## tetragonal Gd3Al4Si2O4N7 in #100
PBEsol, at the ground state's structure results
estimated depth of Ce³⁺'s 5d level below the conduction band: 0.52 eV

## bixbyite Gd2O3
r²SCAN+U, at the ground state's structure results
estimated depth of Ce³⁺'s 5d level below the conduction band: 0.36 eV

## cubic Rb2LiLaH6 in #225
r²SCAN+U, at the ground state's structure results
estimated depth of Ce³⁺'s 5d level below the conduction band: 0.28 eV